First-principles data

Calculations on HfZr2S6 (C2/m, no. 12) with SCAN+rVV10 yield a mean electron effective mass of 0.60 electron masses.
With DFT-r2SCAN, we obtain for SrZnGe2O6 (C2/c, no. 15) a mean electron effective mass of 0.39 electron masses.